Computed values

Q: What does HSE give for GaB4As3PSb (P1)?
A: The conventional cell volume is 155.0 Å³, the number of atoms in the cell is 10 and the volume per atom is 15.50 Å³.

Q: What does r²SCAN give for Zr3Ti4Al13 (P4/mmm)?
A: The conventional cell volume (20 atoms) is 334.4 Å³.

Task: estimate the rev-vdW-DF2 result for SbS2 (P-3m1).
Answer: conventional cell volume 70.17 Å³ and number of formula units Z 1

Task: estimate the r²SCAN result for Rb2ZnPdF6 (Fm-3m).
Answer: conventional cell volume 596.8 Å³ and number of formula units Z 4

Q: What does r2SCAN+rVV10 give for PbBiTh4N4 (P4/mmm)?
A: The conventional cell volume (10 atoms) is 232.9 Å³ and the volume per atom is 23.29 Å³.

Q: What does GGA-PBEsol give for WGe2 (I4/mmm)?
A: The conventional cell volume (6 atoms) is 89.59 Å³.

Task: estimate the r²SCAN result for Pr2Ni12As7 (P-6).
Answer: conventional cell volume 294.0 Å³, number of atoms in the cell 21 and volume per atom 14.00 Å³

Task: estimate the r²SCAN result for AcGe (Cmcm).
Answer: conventional cell volume (Z = 4) 241.9 Å³

Task: estimate the PBE+U result for ordered Sr0.5Ca0.5V2O4 (Imm2).
Answer: conventional cell volume (28 atoms) 414.7 Å³

Task: estimate the GGA-PBE result for hexagonal Ag2O (P-3m1).
Answer: conventional cell volume (3 atoms) 44.65 Å³

Task: estimate the r²SCAN result for ScSbO4 (P2_1/c).
Answer: conventional cell volume (Z = 2) 141.9 Å³

Q: What does r²SCAN give for UOsB4 (Cmmm)?
A: The conventional cell volume (24 atoms) is 246.5 Å³.

Q: What does r²SCAN give for VFeNi14 (P4/mmm)?
A: The conventional cell volume is 171.4 Å³ and the number of atoms in the cell is 16.

Q: What does r2SCAN-L give for ordered BaRh2GaAs0.5P0.5 (Amm2)?
A: The conventional cell volume is 423.1 Å³ and the number of atoms in the cell is 20.

Q: What does rev-vdW-DF2 give for HfZrCoNi (Amm2)?
A: The conventional cell volume is 127.5 Å³, the number of formula units Z is 2 and the volume per atom is 15.93 Å³.

Q: What does r²SCAN give for Rb4TlF5 (I4)?
A: The conventional cell volume (20 atoms) is 444.8 Å³ and the volume per atom is 22.24 Å³.

Task: estimate the r²SCAN result for SrCa4O5 (R-3m).
Answer: conventional cell volume (hexagonal axes) 432.9 Å³, number of formula units Z 3 and volume per atom 14.43 Å³

Task: estimate the GGA-PBEsol result for SnGe2Si2 (Imm2).
Answer: conventional cell volume 474.5 Å³ and number of formula units Z 4

Q: What does GGA-PBEsol give for ScYAsSb (R3m)?
A: The conventional cell volume (hexagonal axes) is 288.1 Å³ and the number of formula units Z is 3.

Q: What does GGA-PBEsol give for InP (I4/mcm)?
A: The conventional cell volume is 321.5 Å³, the number of atoms in the cell is 16 and the volume per atom is 20.09 Å³.

Task: estimate the GGA-PBE result for ordered Ge0.25Si0.75 (P-4m2).
Answer: conventional cell volume 85.10 Å³, number of atoms in the cell 4 and volume per atom 21.28 Å³

Q: What does r²SCAN give for Ca2Cu3Si (R-3m)?
A: The conventional cell volume (hexagonal axes) is 305.5 Å³, the number of formula units Z is 3 and the volume per atom is 16.97 Å³.

Q: What does GGA-PBEsol give for Be2ZnHgS4 (P-42m)?
A: The conventional cell volume is 142.6 Å³, the number of atoms in the cell is 8 and the volume per atom is 17.83 Å³.

Task: estimate the SCAN result for ordered AuGe0.5Si0.5S2 (Fmm2).
Answer: conventional cell volume 667.8 Å³ and number of atoms in the cell 32

Q: What does r²SCAN give for hexagonal LaCl3 (P63/m)?
A: The conventional cell volume is 214.7 Å³, the number of atoms in the cell is 8 and the volume per atom is 26.84 Å³.

Task: estimate the r2SCAN+rVV10 result for CdSe6Br2 (C2/m).
Answer: conventional cell volume (18 atoms) 497.2 Å³ and volume per atom 27.62 Å³

Task: estimate the PET-MAD-S 1.6 (machine-learned potential) result for Ti6V3WSi6 (P312).
Answer: conventional cell volume (Z = 1) 231.9 Å³

Task: estimate the r2SCAN+rVV10 result for half-Heusler GdPtSb.
Answer: conventional cell volume (12 atoms) 287.5 Å³ and volume per atom 23.96 Å³

Q: What does r2SCAN+U give for KNiPO4 (Pna21)?
A: The conventional cell volume is 392.8 Å³ and the number of formula units Z is 4.

Task: estimate the r²SCAN result for Th2Al (I4/mcm).
Answer: conventional cell volume (Z = 4) 338.9 Å³

Q: What does r²SCAN give for AgGa5 (P4/mmm)?
A: The conventional cell volume (Z = 1) is 104.9 Å³.

Task: estimate the GGA-PBEsol result for CaPt2Zn2 (I4/mmm).
Answer: conventional cell volume (Z = 2) 182.5 Å³